r²SCAN predicts that CsLi(NH<sub>2</sub>)<sub>2</sub> [P6<sub>2</sub>22] has a mean Bader charge (Cs) of 0.81 e, a mean Bader charge (Li) of 0.89 e, a mean Bader charge (N) of -1.38 e and a mean Bader charge (H) of 0.27 e.

r²SCAN predicts that theta-dinickel silicide has a mean Bader charge (Ni) of -0.30 e and a mean Bader charge (Si) of 0.60 e.

r2SCAN+rVV10 gives PCl3 [Pnma] a mean Bader charge (P) of 1.62 e and a mean Bader charge (Cl) of -0.54 e.

r²SCAN predicts that BaMg4In [Cmcm] has a mean Bader charge (Ba) of 1.04 e, a mean Bader charge (Mg) of 0.49 e and a mean Bader charge (In) of -2.98 e.

r²SCAN gives Y3ZrPt12 [P4/mmm] a mean Bader charge (Y) of 1.80 e, a mean Bader charge (Zr) of 1.96 e and a mean Bader charge (Pt) of -0.61 e.

r²SCAN predicts that LaY4Ag5 [P4/mmm] has a mean Bader charge (La) of 1.24 e, a mean Bader charge (Y) of 1.60 e and a mean Bader charge (Ag) of -1.53 e.

r²SCAN predicts that Sr<sub>2</sub>CaPd<sub>4</sub>Ga<sub>3</sub> [P-4m2] has a mean Bader charge (Sr) of 1.40 e, a mean Bader charge (Ca) of 1.29 e, a mean Bader charge (Pd) of -1.01 e and a mean Bader charge (Ga) of -0.01 e.

r²SCAN predicts that Ag4Au2Sn3 [C2/m] has a mean Bader charge (Ag) of -0.05 e, a mean Bader charge (Au) of -0.71 e and a mean Bader charge (Sn) of 0.54 e.

r2SCAN+rVV10 gives Rb<sub>3</sub>Sr<sub>2</sub>PaSe<sub>6</sub> [C2/m] a mean Bader charge (Rb) of 0.79 e, a mean Bader charge (Sr) of 1.50 e, a mean Bader charge (Pa) of 2.21 e and a mean Bader charge (Se) of -1.27 e.

r2SCAN+rVV10 predicts that K<sub>2</sub>CeMgS<sub>4</sub> [P2/m] has a mean Bader charge (K) of 0.80 e, a mean Bader charge (Ce) of 1.97 e, a mean Bader charge (Mg) of 1.71 e and a mean Bader charge (S) of -1.32 e.

r²SCAN predicts that Y<sub>3</sub>MgPd<sub>12</sub> [P4/mmm] has a mean Bader charge (Y) of 1.74 e, a mean Bader charge (Mg) of 1.61 e and a mean Bader charge (Pd) of -0.57 e.

r²SCAN predicts that Sc<sub>2</sub>NiAl<sub>8</sub> [P4/mmm] has a mean Bader charge (Sc) of 1.28 e, a mean Bader charge (Ni) of -3.71 e and a mean Bader charge (Al) of 0.14 e.

r²SCAN gives MnNiCuZn [F-43m] a mean Bader charge (Mn) of 0.64 e, a mean Bader charge (Ni) of -0.46 e, a mean Bader charge (Cu) of -0.31 e and a mean Bader charge (Zn) of 0.13 e.

r2SCAN+rVV10 gives NaNb<sub>2</sub>PS<sub>10</sub> [C2/c] a mean Bader charge (Na) of 0.88 e, a mean Bader charge (Nb) of 1.71 e, a mean Bader charge (P) of 1.68 e and a mean Bader charge (S) of -0.60 e.

r2SCAN+U predicts that Al<sub>2</sub>Np<sub>2</sub>O<sub>5</sub> [P4/mmm] has a mean Bader charge (Al) of 2.10 e, a mean Bader charge (Np) of 1.93 e and a mean Bader charge (O) of -1.61 e.

r²SCAN predicts that Ba3PdGa2 [C2/c] has a mean Bader charge (Ba) of 1.07 e, a mean Bader charge (Pd) of -1.31 e and a mean Bader charge (Ga) of -0.95 e.

r2SCAN+rVV10 predicts that C6H3B3F9K3 [P-1] has a mean Bader charge (K) of 0.91 e, a mean Bader charge (B) of 2.39 e, a mean Bader charge (C) of -0.36 e, a mean Bader charge (H) of 0.01 e and a mean Bader charge (F) of -0.86 e.

r²SCAN predicts that Au<sub>3</sub>Cd [I4/mmm] has a mean Bader charge (Au) of -0.23 e and a mean Bader charge (Cd) of 0.69 e.

r²SCAN gives La<sub>3</sub>Ni<sub>7</sub>Ge<sub>4</sub> [C2/m] a mean Bader charge (La) of 1.44 e, a mean Bader charge (Ni) of -0.38 e and a mean Bader charge (Ge) of -0.42 e.

r²SCAN predicts that Rh<sub>2</sub>Al<sub>8</sub>Si [C2/m] has a mean Bader charge (Si) of -2.19 e.

r²SCAN predicts that Sc<sub>3</sub>AlO [Cmmm] has a mean Bader charge (Sc) of 1.22 e, a mean Bader charge (Al) of -2.06 e and a mean Bader charge (O) of -1.59 e.

r²SCAN gives RhPtAg [P4/nmm] a mean Bader charge (Rh) of 0.13 e, a mean Bader charge (Pt) of -0.26 e and a mean Bader charge (Ag) of 0.13 e.

r²SCAN gives Sr<sub>4</sub>Au<sub>3</sub>Sn [Pmm2] a mean Bader charge (Sr) of 1.35 e, a mean Bader charge (Au) of -1.37 e and a mean Bader charge (Sn) of -1.30 e.

r2SCAN+rVV10 gives Rb2Mn2USe6 [C2/m, No. 12] a mean Bader charge (Rb) of 0.80 e, a mean Bader charge (Mn) of 1.20 e, a mean Bader charge (U) of 2.00 e and a mean Bader charge (Se) of -1.00 e.

r2SCAN+U+rVV10 gives RbAgMoBr<sub>6</sub> [C2/c] a mean Bader charge (Rb) of 0.87 e, a mean Bader charge (Ag) of 0.68 e, a mean Bader charge (Mo) of 1.57 e and a mean Bader charge (Br) of -0.52 e.

r²SCAN predicts that Zr<sub>2</sub>CoIr<sub>2</sub>CuAl<sub>2</sub> [P-4m2] has a mean Bader charge (Zr) of 1.66 e, a mean Bader charge (Co) of -0.55 e, a mean Bader charge (Ir) of -2.75 e, a mean Bader charge (Cu) of -0.54 e and a mean Bader charge (Al) of 1.64 e.

r²SCAN gives Ni<sub>3</sub>Zn<sub>2</sub>Al<sub>2</sub> [R-3m] a mean Bader charge (Ni) of -1.33 e, a mean Bader charge (Zn) of 0.16 e and a mean Bader charge (Al) of 1.85 e.

r²SCAN predicts that K<sub>3</sub>NbO(PO<sub>4</sub>)<sub>2</sub> [P2<sub>1</sub>/c] has a mean Bader charge (K) of 0.88 e, a mean Bader charge (Nb) of 2.89 e, a mean Bader charge (P) of 3.86 e and a mean Bader charge (O) of -1.47 e.

r2SCAN+rVV10 gives Y3ScSb2 [Ibam] a mean Bader charge (Y) of 1.30 e and a mean Bader charge (Sb) of -2.18 e.

r2SCAN+U gives HgCdNiF<sub>6</sub> [P-31c] a mean Bader charge (Hg) of 1.34 e, a mean Bader charge (Cd) of 1.54 e, a mean Bader charge (Ni) of 1.50 e and a mean Bader charge (F) of -0.73 e.

r2SCAN+rVV10 gives C26H32N2O2 [P1] a mean Bader charge (C) of 0.16 e, a mean Bader charge (H) of 0.02 e, a mean Bader charge (O) of -1.17 e and a mean Bader charge (N) of -1.29 e.

r²SCAN predicts that Ti3Nb2Zn3 [Immm] has a mean Bader charge (Ti) of 0.99 e, a mean Bader charge (Nb) of 0.03 e and a mean Bader charge (Zn) of -1.01 e.